Calculated properties

## Ba₃BiTe₂O₉ in P3̄m1, No. 164
r²SCAN results
formation enthalpy: -1.97 eV per atom

## MgNi2Sb in Fm-3m
r²SCAN+rVV10 results
formation enthalpy: -0.21 eV per atom

## SrGa₂O₄ (strontium gallate) in I4̄, No. 82
r²SCAN results
formation enthalpy: -2.39 eV per atom

## C11H6O4 in P-1
r²SCAN+rVV10 results
formation enthalpy: -0.32 eV per atom

## TiCu2Si in F-43m
HSE results
formation enthalpy: -0.18 eV per atom

## Mn₅Fe₅Si₆ in Amm2, No. 38
r²SCAN results
formation enthalpy: -0.34 eV per atom

## AlNbO₃ in P2/c, No. 13
r²SCAN results
formation enthalpy: -2.87 eV per atom

## TlBiS₂ (thallium bismuth sulfide) in R3̄m, No. 166
MS2 results
formation enthalpy: -0.41 eV per atom

## V2W2O11 in C2/m
r²SCAN results
formation enthalpy: -2.37 eV per atom

## C22H14Br2O2 in P-1
r²SCAN+rVV10 results
formation enthalpy: -0.05 eV per atom

## Co₂Zn₃Sb₄ in P2₁/c, No. 14
r²SCAN+rVV10 results
formation enthalpy: -0.03 eV per atom

## Zr2AgAl in P4/mmm
DFT-LDA results
formation enthalpy: -0.33 eV per atom

## Li2Pd3AuH3 in P-62m
r²SCAN+rVV10 results
formation enthalpy: -0.08 eV per atom

## Sc2Rh4CuPtB2 in I4/mmm
PET-MAD-S 1.6 (machine-learned potential) results
formation enthalpy: -0.72 eV per atom

## Sr3Au3Zn2 in Cmcm
r²SCAN results
formation enthalpy: -0.65 eV per atom

## K3NpS4 in P2/c
r²SCAN+rVV10 results
formation enthalpy: -1.56 eV per atom

## SrBiNbO₅ in P2₁/c, No. 14
r²SCAN results
formation enthalpy: -2.59 eV per atom

## Cu₂SiSe₃ in P2₁/c, No. 14
r²SCAN-L results
remark: doubtful: it includes the strain energy of another functional's geometry
formation enthalpy: -0.25 eV per atom

## BiTeSe₃ in P2₁/m, No. 11
r²SCAN+rVV10 results
formation enthalpy: -0.10 eV per atom

## Sr₆Ir(CN₂)₂N₃ in P2₁2₁2, No. 18
r²SCAN results
formation enthalpy: -0.86 eV per atom

## La₂PtSi₂ in C2/m, No. 12
r²SCAN results
formation enthalpy: -1.06 eV per atom

## Bi16O25 in I-42m
r²SCAN results
formation enthalpy: -1.22 eV per atom

## La₂CuSi in Amm2, No. 38
r²SCAN results
formation enthalpy: -0.50 eV per atom

## U₃O₈ (triuranium octaoxide) in P3̄1m, No. 162
BEEF-vdW results
remark: doubtful: it includes the strain energy of another functional's geometry
formation enthalpy: -2.99 eV per atom
experiment: U3O8 (Amm2): formation enthalpy -854.4 kcal/mol (298 K, combustion calorimetry)